DFT results

TlCu3Se2 in C2/m, -1.5% biaxial strain in the (001) plane / r2SCAN50 / mean atomic volume: 20.3 Å^3/atom
rhombohedral perovskite KNbO$_{3}$ / MACE-MPA-0 (machine-learned potential) / lowest ω$_{opt}$(Γ) (< 0 if imaginary): 159.3 1/cm
ScSe$_{4}$Y$_{2}$ in Imma, #74 / r2SCAN+rVV10 / average QTAIM charge of Y: 1.86 e / average QTAIM charge of Sc: 1.72 e / average QTAIM charge of Se: -1.36 e
TlHg2AlCl4 in P1 / HSE06 / computed direct gap E$_{g}$^dir: 2.48 eV / computed E$_{gap}$ with SO coupling: 1.83 eV / computed direct band gap with SOC: 2.20 eV
Cr$_{5}$CsS$_{8}$ in C2/m, #12 / r²SCAN / average Bader volume of Cs: 32.2 Å3 / average Bader volume of Cr: 9.7 Å3 / average Bader volume of S: 23.7 Å3
La$_{2}$O$_{12}$W$_{3}$ in Pbcn, #60 / r2SCAN0, of the electrons alone, at long wavelengths / n: 1.559 / optical anisotropy Δn: 0.016
Ru3PtAl4 in Pmmm / r²SCAN / density of states within about 0.2 eV of the Fermi energy: 0.494 states/eV per atom
IrMn$_{2}$ in P4/mmm, #123 / r²SCAN / magnetization M: 0.00 μB/atom
H$_{3}$SbY$_{2}$ in C2/m, #12 / r2SCAN shifted to the HSE06 gap / long-wavelength refractive index: 3.61 / optical permittivity ε$_{opt}$: 13.0 / refractive index at 589 nm: 3.59 / long-wavelength birefringence: 0.289 / refractive-index anisotropy at 589 nm: 0.742 / photon energy at which the direct absorption coefficient reaches 1 μm⁻¹: 0.89 eV
Mg$_{2}$Ni in I4/mmm, #139 / r²SCAN / interband imaginary permittivity ε″ at 0.5 eV: 52 / interband imaginary permittivity ε″ at 0.75 eV: 29 / interband imaginary permittivity ε″ at 1 eV: 19 / interband imaginary permittivity ε″ at 1.25 eV: 16 / interband imaginary permittivity ε″ at 1.5 eV: 15 / interband imaginary permittivity ε″ at 2 eV: 17
crystalline TiZrN$_{2}$/Al$_{2}$O$_{3}$ / r²SCAN (remark: a learned potential made the glass) / separated-electrode WF: 2.419 eV / ideal work of separation with unrelaxed surfaces: 1.501 J/m2
Cu$_{2}$Se$_{3}$ in Fdd2, #43, (130) surface plane, Cu-terminated, with Se beneath / r²SCAN / work function φ: 5.34 eV